DFT results

formula & symmetry & theory & one-dimensional rms displacement of Ca atoms at 298 K [Å] & one-dimensional rms displacement of Al atoms at 298 K [Å] & one-dimensional rms displacement of Ge atoms at 298 K [Å] & one-dimensional rms displacement of O atoms at 298 K [Å] \\
\hline
Ca3Al2Ge3O12 & Ia-3d & DFT (r2SCAN) & 0.071 & 0.061 & 0.055 & 0.070 \\